Computed values

Compound & Symmetry & Case & Functional & Maximum distance from Co to its first-shell neighbors [Å] & avg. transverse strain ε$_T$ [%] \\
\hline
Ca2 Co1 Ni3 & C2/m, no. 12 & ε_[010] = +1.2%, uniaxial & DFT-PBEsol & 2.484 & -0.313 \\
Co1 W5 & Cmmm, no. 65 & ε_[100] = -2.25%, uniaxial & DFT-PBEsol & 2.674 & 0.750 \\